## Cu4PdPr [#216]
r2SCAN meta-GGA results
cell volume V: 362.4 Å³
number of atoms in the cell: 24

## Pd2CuIn [P4/mmm]
PET-OMat-S (machine-learned potential) results
cell volume: 62.81 Å³
number of atoms in the cell: 4

## CdHg4Te6Zn [#8]
DFT (PBEsol) results
cell volume: 797.6 Å³
number of atoms in the cell: 24

## ZrTaAlC [P3m1]
MACE-MPA-0 (machine-learned potential) results
cell volume V (Z = 4): 250.6 Å³

## Au2BaNi [#166]
DFT (PBEsol) results
unit cell volume (hexagonal axes): 280.2 Å³
number of formula units Z: 3

## MnFe2Ni3 [Pmma]
MEAM (force field) results
volume of the conventional unit cell (12 atoms): 138.8 Å³

## Br7Rh3S [#156]
r2SCAN+rVV10 results
unit cell volume: 265.1 Å³
number of atoms in the cell: 11

## rocksalt BaS
DFT (PBE) results
volume of the unit cell: 266.8 Å³
number of atoms in the cell: 8

## Al3Ga2N6Y [#156]
DFT (PBEsol) results
volume of the conventional unit cell: 115.7 Å³
number of formula units Z: 1

## CaSe3Zr [#148]
r2SCAN meta-GGA results
cell volume (hexagonal axes): 820.5 Å³
number of formula units Z: 6

## BLi3O3 [#146]
r2SCAN meta-GGA results
cell volume (hexagonal axes, Z = 6): 379.3 Å³
volume per atom: 9.030 Å³

## AcAs2Ni2 [#139]
r2SCAN meta-GGA results
unit-cell volume (30 atoms): 543.3 Å³
volume per atom: 18.11 Å³

## MnO5Sr3 [#129]
r2SCAN+U results
unit cell volume (Z = 2): 249.5 Å³
volume per atom: 13.86 Å³

## Fr3Cs2HBr4 [C2/m]
r2SCAN meta-GGA results
unit cell volume: 960.6 Å³
number of formula units Z: 2
volume per atom: 48.03 Å³

## Ba2SrSnO [P4/mmm]
DFT-LDA results
unit cell volume (5 atoms): 143.5 Å³
volume per atom: 28.69 Å³

## CrBN2 [P-6m2]
rVV10 results
unit cell volume: 52.63 Å³
number of atoms in the cell: 4

## H3NaO6Se2 [#14]
RPBE results
remark: it relaxed far from the starting structure
unit cell volume: 369.4 Å³
number of formula units Z: 2

## Se4SnTi [#74]
MACE-MPA-0 (machine-learned potential) results
unit cell volume (Z = 4): 624.6 Å³

## green phase BaCuO5Y2
r2SCAN meta-GGA results
unit cell volume (Z = 4): 492.5 Å³

## Br8Ga2KTl [#148]
r2SCAN+rVV10 results
volume of the unit cell (hexagonal axes): 1197 Å³
number of atoms in the cell: 36

## CdCsInTe3 [#15]
r2SCAN meta-GGA results
cell volume V (Z = 16): 3973 Å³
volume per atom: 41.39 Å³

## AuCa2Cu [#65]
DFT-LDA results
unit cell volume (Z = 2): 169.3 Å³

## Ag3Mg5 [#65]
optPBE-vdW results
unit cell volume (16 atoms): 309.1 Å³

## BiO2SbSe2 [#65]
DFT (PBE) results
unit cell volume: 259.8 Å³
number of formula units Z: 2
volume per atom: 21.65 Å³

## PtTiZn [#99]
DFT (PBEsol) results
unit cell volume: 87.58 Å³
number of formula units Z: 2
volume per atom: 14.60 Å³

## CuZr [Cm]
PET-OMAD-S (machine-learned potential) results
volume of the conventional unit cell: 269.8 Å³
number of formula units Z: 8

## Lu2Mn3Si5 [#128]
r2SCAN meta-GGA results
cell volume V: 593.6 Å³
number of formula units Z: 4

## Nb2P3Ta [#8]
DFT (PBE) results
volume of the unit cell (Z = 2): 192.9 Å³
volume per atom: 16.07 Å³

## Fe6Ni7Al14 [R-3]
r2SCAN meta-GGA results
cell volume V (hexagonal axes, 81 atoms): 981.7 Å³

## InGaS2 [P63mc]
PET-MAD-S 1.6+D3(BJ) (machine-learned potential) results
conventional cell volume: 190.4 Å³
number of formula units Z: 2

## PbS4Si [#115]
DFT-LDA results
volume of the unit cell (6 atoms): 134.4 Å³
volume per atom: 22.39 Å³

## InO4V [#88]
r2SCAN meta-GGA results
unit cell volume (Z = 4): 264.0 Å³